Q: What does r²SCAN+rVV10 give for an orthorhombic AlInN₂(010) [wurtzite (10-10)]/monoclinic Ga₂O₃(100) stack?
A: The work of separation is 1.58 J/m², the shortest distance across is 1.97 Å and the interface dipole is -0.264 eV.

Q: What does r²SCAN+rVV10 give for a hexagonal Y₅Ge₃(10-10)/rhombohedral AlF₃(11-20) stack (remark: this method failed a lab check: work of separation)?
A: The work of separation is 1.44 J/m².

Q: What does r²SCAN+rVV10 give for Fm-3m KI(100) on P21/c LaVO4(001)?
A: The work of separation is 0.503 J/m², the shortest distance across is 2.62 Å and the interface dipole is -0.949 eV.

Task: estimate the r²SCAN+rVV10 result for a cubic SrTiO₃(100)/B1 LiF(100) stack.
Answer: work of separation 1.34 J/m², shortest distance across 2.10 Å and interface dipole 0.541 eV

Task: estimate the r²SCAN+rVV10 result for a cubic YB₆(110)/B1 MgO(100) stack (remark: this method failed a lab check: work of separation).
Answer: work of separation 1.37 J/m²

Q: What does r²SCAN+rVV10 give for Im-3m Na(100) on Cmcm Hf3AlN(021), fit 2?
A: The work of separation is 1.14 J/m², the shortest distance across is 3.05 Å and the contact potential is -1.58 eV.

Q: What does r²SCAN+rVV10 give for P-3m1 Ba3MgNb2O9(10-12) on Cmc21 SrBi2Ta2O9(110)?
A: The work of separation is 1.93 J/m², the shortest distance across is 1.95 Å and the interface dipole is 0.01 eV.

Q: What does r²SCAN+rVV10 give for a ferroelectric orthorhombic HfO₂(110)/cubic GaAs(110) stack?
A: The work of separation is 0.907 J/m², the shortest distance across is 1.79 Å and the interface dipole is -1.02 eV.

Task: estimate the r²SCAN+rVV10 result for a cubic perovskite KMgH₃(100)/cubic ZnSe(100) stack, coincidence cell 2.
Answer: work of separation 1.11 J/m², shortest distance across 1.58 Å and interface dipole -2.92 eV

Q: What does r²SCAN+rVV10 give for a hexagonal Nb₂AlC(0001)/monoclinic As₂Te₃(100) stack (remark: this method failed a lab check: work of separation)?
A: The work of separation is 3.16 J/m².

Q: What does r²SCAN+rVV10 give for a full-Heusler Co₂FeGa(100)/monoclinic Al₂O₃(100) stack (remark: this method failed a lab check: work of separation)?
A: The work of separation is 1.55 J/m².

Task: estimate the r²SCAN+rVV10 result for a cubic CeO₂(110)/monoclinic Ga₂Se₃(010) stack.
Answer: work of separation 1.30 J/m², shortest distance across 1.87 Å and interface dipole -2.24 eV

Task: estimate the r²SCAN+rVV10 result for a tetragonal Pt₂Si(112)/cubic K₂O(110) stack, coincidence cell 3 (remark: this method failed a lab check: work of separation).
Answer: work of separation 1.37 J/m²

Q: What does r²SCAN+rVV10 give for a cubic NaCl(100)/tetragonal AgAuF₄(100) stack?
A: The work of separation is 0.454 J/m², the shortest distance across is 2.36 Å and the interface dipole is -0.645 eV.

Task: estimate the r²SCAN+rVV10 result for a hexagonal CdSe(11-20)/trigonal CaSb₂O₆(10-12) stack.
Answer: work of separation 0.832 J/m², shortest distance across 2.24 Å and interface dipole 0.154 eV

Q: What does r²SCAN+rVV10 give for an orthorhombic V₂MoO₈(010)/kesterite-type Cu₂ZnSnS₄(001) stack, coincidence cell 2?
A: The work of separation is 0.628 J/m² and the shortest distance across is 1.91 Å.

Task: estimate the r²SCAN+rVV10 result for a wolframite-type InNbO₄(110)/orthorhombic Rb₂S₃(100) stack.
Answer: work of separation 0.74 J/m², shortest distance across 2.42 Å and interface dipole -0.52 eV

Task: estimate the r²SCAN+rVV10 result for a hexagonal YCu₅(0001)/hexagonal Cr₂AlC(0001) stack, coincidence cell 2.
Answer: work of separation 3.88 J/m², shortest distance across 2.35 Å and contact potential -0.143 eV

Task: estimate the r²SCAN+rVV10 result for a tetragonal Zr₃GeO₈(001)/monoclinic TaON(100) stack.
Answer: work of separation 3.03 J/m², shortest distance across 2.02 Å and interface dipole -0.69 eV

In the lab, In on Al2O3 shows a work of adhesion of 0.245 J/m² (liquid metal, sessile drop).
Task: estimate the r²SCAN+rVV10 result for an In(101) coating on Al₂O₃(01−12) (corundum structure) (remark: this method failed a lab check: a work of adhesion's change between two substrates).
Answer: work of separation 0.57 J/m², work of adhesion (at most twice the metal's surface energy) 0.57 J/m² and contact angle 84 degrees

Task: estimate the r²SCAN+rVV10 result for a Pt₃Sn(111) coating on BN(0001) (layered boron nitride structure) (remark: this method failed its lab check).
Answer: work of separation 0.47 J/m², work of adhesion (at most twice the metal's surface energy) 0.47 J/m² and contact angle 137 degrees

Q: What does r²SCAN+rVV10 give for an α-NaFeO2-type KBiS₂(11-20)/orthorhombic Ag₂SiO₃(001) stack?
A: The work of separation is 1.16 J/m², the shortest distance across is 2.15 Å and the interface dipole is -1.23 eV.

Q: What does r²SCAN+rVV10 give for a hexagonal TaSi₂(0001)/orthorhombic Ag₅SbS₄(110) stack (remark: this method failed a lab check: work of separation)?
A: The work of separation is 1.78 J/m².

Task: estimate the r²SCAN+rVV10 result for a trigonal SrMg₂Bi₂(10-11)/cubic SiGe(110) stack.
Answer: work of separation 0.87 J/m², shortest distance across 2.58 Å and interface dipole -1.46 eV